Simulation summary

When Mg2Ru5Sb3 (R-3m) is calculated with DFT-r2SCAN, the volume of the unit cell (hexagonal axes) is 468.3 Å³ and the number of atoms in the cell is 30.
When Al2AsSb (P3m1) is calculated with AM05, the unit cell volume is 104.5 Å³ and the number of formula units Z is 1.
When Ir2MoO6 (P42/mnm) is calculated with DFT-r2SCAN, the volume of the conventional unit cell (Z = 2) is 195.7 Å³.
When CaPt3Si (I4mm) is calculated with PET-OMat-S (machine-learned potential), the unit cell volume (Z = 2) is 181.4 Å³.
When RbNaS (P4/nmm) is calculated with PET-MAD-S 1.6 (machine-learned potential), the unit cell volume (Z = 2) is 165.5 Å³.
We ran DFT-HSE06 on the molybdenum ruthenium germanide MoRuGe (P6̄m2, hexagonal) and found that its volume of the conventional unit cell is 42.78 Å³ and its number of atoms in the cell is 3.
We ran SevenNet-0 (machine-learned potential) on the magnesium cadmium tin telluride Mg₂CdSnTe₄ (P2/m, monoclinic) and found that its unit-cell volume is 231.7 Å³ and its number of atoms in the cell is 8.
When the lithium platinum sulfide Li₂PtS₂ (Cmc2₁, orthorhombic) is calculated with rev-vdW-DF2, the unit cell volume (Z = 4) is 325.4 Å³.
When Ru₈Ga intermetallic (I4/mmm, tetragonal) is calculated with DFT-PBEsol, the cell volume V (18 atoms) is 243.1 Å³ and the volume per atom is 13.50 Å³.
When CaRh₃SiGe (P6̄m2, hexagonal) is calculated with HISS+SOC, the unit cell volume is 98.07 Å³, the number of atoms in the cell is 6 and the volume per atom is 16.34 Å³.
When Ba2Ca2P2O (I4/mmm) is calculated with r2SCAN-L, the unit cell volume (Z = 2) is 356.5 Å³.
When NiAlAm3S7 (P63) is calculated with DFT-r2SCAN, the volume of the conventional unit cell is 514.1 Å³ and the number of formula units Z is 2.
We ran DFT-r2SCAN on TiTaSiGe (Pmm2, orthorhombic) and found that its unit cell volume is 126.8 Å³ and its number of formula units Z is 2.
We ran DFT-r2SCAN on CoNi₃Au₂Sn₈ intermetallic (Pm, monoclinic) and found that its unit-cell volume is 274.0 Å³ and its number of formula units Z is 1.
When BaCa₂Bi₂ intermetallic (P3̄m1, trigonal) is calculated with DFT (LDA), the cell volume (5 atoms) is 189.4 Å³.
We ran DFT-HSE06 on the cesium sodium gold sulfide CsNa₂AuS₂ (I4mm, tetragonal) and found that its unit cell volume is 362.6 Å³ and its number of formula units Z is 2.
When GeSiC2 (P-4m2) is calculated with GFN1-xTB (tight binding), the unit cell volume (4 atoms) is 47.08 Å³.
When Ga3AlSb2As2 (Fmm2) is calculated with DFT-PBEsol, the unit-cell volume is 820.2 Å³ and the number of formula units Z is 4.
When Au2RuTe3 (Pm) is calculated with r2SCAN+rVV10, the volume of the conventional unit cell is 1851 Å³ and the number of formula units Z is 13.
We ran rVV10 on RuN₃O₃Br (P6₃mc, hexagonal) and found that its unit cell volume is 295.2 Å³ and its number of formula units Z is 2.
We ran SevenNet-l3i5+D3(BJ) (machine-learned potential) on LaBiAl2O6 (P4/mmm) and found that its unit cell volume is 108.0 Å³ and its number of formula units Z is 1.
We ran DFT-r2SCAN on the strontium carbide Sr₂C₃ (Pnnm, orthorhombic) and found that its cell volume is 202.1 Å³, its number of atoms in the cell is 10 and its volume per atom is 20.21 Å³.
We ran r2SCAN+rVV10 on the zirconium hafnium nitride ZrHf₅N₆ (C2/m, monoclinic) and found that its volume of the unit cell is 276.6 Å³, its number of formula units Z is 2 and its volume per atom is 11.53 Å³.
When Sn₂SbBr (P6̄m2, hexagonal) is calculated with DFT (LDA), the unit cell volume (4 atoms) is 121.3 Å³.